Task: estimate the OFR2 result for a Bi-on-Zn substitution (BiZn) in ZnAl₂GeN₄ (I4̄2m) (1 of 5 replaced) (remark: doubtful: it includes the strain energy of another functional's geometry).
Answer: substitutional energy 5.68 eV

Task: estimate the HSE06 hybrid DFT result for a Ge-on-Sb substitution (GeSb) (site 3 of 3) in Ga₆AlAsSb₆ (Imm2) (1 of 12 replaced) (remark: doubtful).
Answer: substitutional energy 1.01 eV

Q: What does DFT (PBEsol) give for an As-on-Ge substitution (AsGe) (site 3 of 5) in Ge₅Si₂C (Pm) (1 of 20 replaced) (remark: doubtful: a missing or small moment may come from starting with too little spin, or none)?
A: The substitutional energy is 0.44 eV.

Q: What does r2SCAN+SOC give for Hf substituting for Ti (site 2 of 2) in Al4Ti3C6 (R-3m) (1 in 12) (remark: doubtful: it includes the strain energy of another functional's geometry)?
A: The substitutional energy is -0.33 eV.

Q: What does HSE06 hybrid DFT give for a S-on-C substitution (SC) in Sc₃C₂ (P3̄m1) (1 of 14 replaced)?
A: The substitutional energy is -3.21 eV.

Q: What does r2SCAN+SOC give for a Sb-on-Ga substitution (SbGa) in SC16 GaAs (Pa3̄) (1 of 32 replaced) (remark: doubtful: it includes the strain energy of another functional's geometry)?
A: The substitutional energy is 1.38 eV.

Task: estimate the DFT (PBEsol) result for a Se-on-N substitution (SeN) in 3R β-CuCNS (1 of 13 replaced).
Answer: substitutional energy 3.23 eV

Task: estimate the optB86b-vdW result for a Nb-on-Si substitution (NbSi) in Zr₂Si (I4/mcm) (1 of 8 replaced) (remark: doubtful: it includes the strain energy of another functional's geometry).
Answer: substitutional energy 3.41 eV

Task: estimate the DFT-LDA result for a vanadium-on-Ta substitution in TaWMoP₃ (R3) (1 of 4 replaced) (remark: doubtful: it includes the strain energy of another functional's geometry).
Answer: substitutional energy 0.06 eV

Task: estimate the r2SCAN meta-GGA result for Sb substituting for Te (site 5 of 5) in Zr4SnSe5Te5 (P3m1) (1 in 15) (remark: doubtful: it includes the strain energy of another functional's geometry).
Answer: substitutional energy 1.73 eV

Task: estimate the SOGGA result for an Ag-on-Mn substitution (AgMn) (site 1 of 2) in Mn₂FeTaO₆ (R3) (1 of 8 replaced) (remark: doubtful: it includes the strain energy of another functional's geometry).
Answer: substitutional energy 1.93 eV

Task: estimate the DFT (PBEsol) result for a Cu-on-Au substitution (CuAu) in PdAu (R3̄m) (1 of 16 replaced) (remark: doubtful).
Answer: substitutional energy -0.10 eV

Task: estimate the HSE06 hybrid DFT result for a Cu-on-Zn substitution (CuZn) in CdHg₂ZnS₄ (I4̄2m) (1 of 4 replaced) (remark: doubtful: it includes the strain energy of another functional's geometry).
Answer: substitutional energy 2.23 eV

Q: What does MACE-MPA-0 (machine-learned potential) give for a Sb-on-Bi substitution (SbBi) in BaBi₃ (Pm3̄m) (1 of 24 replaced)?
A: The substitutional energy is 0.09 eV.

Q: What does HSE06 hybrid DFT give for C substituting for S in Y5SnS4 (I4/m) (1 in 12) (remark: doubtful)?
A: The substitutional energy is 2.93 eV.

Task: estimate the HSE06 hybrid DFT result for a N-on-S substitution (NS) in vysotskite (PdS) (P4₂/m) (1 of 16 replaced) (remark: doubtful: it includes the strain energy of another functional's geometry).
Answer: substitutional energy 4.32 eV

Q: What does r2SCAN+SOC give for a Zr-on-Ta substitution (ZrTa) (15-fold site) in Ta₇Ir₆ (R3̄m) (1 of 28 replaced) (remark: doubtful: it includes the strain energy of another functional's geometry)?
A: The substitutional energy is -0.30 eV.

Task: estimate the GAM result for a P-on-Se substitution (PSe) in CdInAlSe₄ (I4̄) (1 of 20 replaced) (remark: doubtful: it includes the strain energy of another functional's geometry).
Answer: substitutional energy 1.86 eV

Task: estimate the r2SCAN meta-GGA result for Au substituting for Zn (site 4 of 5) in 15R-ZnS (R3m) (1 in 15).
Answer: substitutional energy 3.08 eV

Q: What does r2SCAN meta-GGA give for a Sn-on-Nb substitution (SnNb) in NbW₃ (P4₂/mmc) (1 of 8 replaced)?
A: The substitutional energy is 1.35 eV.

Task: estimate the r2SCAN+D3(BJ)-ATM result for a P-on-O substitution (PO) (2-fold site) in InSeO₃F (P2₁/m) (1 of 12 replaced).
Answer: substitutional energy 4.80 eV

Q: What does SevenNet-l3i5 (machine-learned potential) give for a Cu-on-Be substitution (CuBe) (site 2 of 2) in Be₂SnSiAs₄ (I4̄) (1 of 10 replaced)?
A: The substitutional energy is 0.81 eV.

Task: estimate the HSE06 hybrid DFT result for a Cd-on-In substitution (CdIn) (site 1 of 3) in YSc₂In₃N₆ (Pmm2) (1 of 6 replaced) (remark: doubtful: it includes the strain energy of another functional's geometry).
Answer: substitutional energy 2.23 eV

Task: estimate the DFT-LDA result for a Pd-on-Ir substitution (PdIr) in ZrIr₂Zn (Fm3̄m) (1 of 16 replaced) (remark: doubtful: it includes the strain energy of another functional's geometry).
Answer: substitutional energy 0.12 eV